Calculated properties

Formula; Symmetry; Theory; Remark; Lowest plasmon energy for the most conductive or the average polarisation [eV]
Mg3Au2In; Pmc21, no. 26; r²SCAN, for the best-conducting or the mean polarisation; -; 11.22
NdPtGa3; I-4m2, no. 119; r²SCAN, for the best-conducting or the mean polarisation; above a zero of ε1 at 1.47 eV that is too damped to count; 14.59